Computed values

formula  space group  theory  remark  result
CaRh2P2  I4/mmm  DFT-LDA  -  volume of the conventional unit cell (10 atoms) 149.5 Å³; volume per atom 14.95 Å³
Hg2STe  P63mc, no. 186  PET-OMat-S (machine-learned potential)  -  volume of the conventional unit cell (8 atoms) 255.3 Å³
rutile HfO2  -  DFT (PBE)  -  volume of the conventional unit cell (6 atoms) 76.14 Å³
Cs3RbLi2Sb2  Pm, no. 6  r2SCAN meta-GGA  -  volume of the conventional unit cell 343.6 Å³; number of formula units Z 1; volume per atom 42.95 Å³
As2S3  P-1, no. 2  PBE+D3(BJ)  -  volume of the conventional unit cell (20 atoms) 472.9 Å³; volume per atom 23.64 Å³
L21 Ru2MnGa  -  r2SCAN+rVV10  not the ground state  volume of the conventional unit cell 210.6 Å³; number of atoms in the cell 16; volume per atom 13.16 Å³
WTiC  P-3m1, no. 164  HSE06 hybrid DFT  -  volume of the conventional unit cell 74.59 Å³; number of atoms in the cell 6
Tl2Hg3S4  C2/c, no. 15  rVV10  -  volume of the conventional unit cell (Z = 4) 973.4 Å³
Li3NbTe4  P-43m, no. 215  PBE+D2  -  volume of the conventional unit cell 261.7 Å³; number of formula units Z 1
bct Sn  I4/mmm, no. 139  r2SCAN+SOC  -  volume of the conventional unit cell 54.44 Å³; number of atoms in the cell 2
Sc5IrZn4  P4/mmm, no. 123  r2SCAN meta-GGA  -  volume of the conventional unit cell 180.6 Å³; number of atoms in the cell 10
Ca3ZnO  Pm-3m, no. 221  r2SCAN meta-GGA  -  volume of the conventional unit cell 110.8 Å³; number of atoms in the cell 5
Ta3Au4  I4/mmm, no. 139  r2SCAN meta-GGA  -  volume of the conventional unit cell 246.0 Å³; number of formula units Z 2
Ti4MoCo3  P4/mmm, no. 123  PET-OMat-S (machine-learned potential)  -  volume of the conventional unit cell 110.9 Å³; number of atoms in the cell 8
Ge3Si2  R3m, no. 160  DFT (PBEsol)  -  volume of the conventional unit cell (hexagonal axes) 646.9 Å³; number of atoms in the cell 30
Bi2SeI  R-3m, no. 166  rev-vdW-DF2  -  volume of the conventional unit cell (hexagonal axes) 844.1 Å³; number of atoms in the cell 24
GaAl2As3  P3m1, no. 156  r2SCAN meta-GGA  -  volume of the conventional unit cell (12 atoms) 275.2 Å³
Mo4Al3  P6/mmm, no. 191  DFT (PBEsol)  -  volume of the conventional unit cell 102.7 Å³; number of formula units Z 1
RhCo2  P-3m1, no. 164  DFT (PBEsol)  -  volume of the conventional unit cell (6 atoms) 69.86 Å³; volume per atom 11.64 Å³
Cd2Zn3In2Ga3As5S5  Pmm2, no. 25  r2SCAN meta-GGA  -  volume of the conventional unit cell 467.4 Å³; number of formula units Z 1
Zr4NiPd3Sb4  Fmm2, no. 42  r2SCAN+rVV10  -  volume of the conventional unit cell 1068 Å³; number of atoms in the cell 48
Mg4Po3Se  I-42m  r2SCAN meta-GGA  -  volume of the conventional unit cell (16 atoms) 541.4 Å³
LuGaO3  R3c  DFT (PBEsol)  -  volume of the conventional unit cell (hexagonal axes, Z = 6) 338.8 Å³
Rb2Cu2STe  Amm2, no. 38  PET-OMAD-S (machine-learned potential)  -  volume of the conventional unit cell 399.8 Å³; number of atoms in the cell 12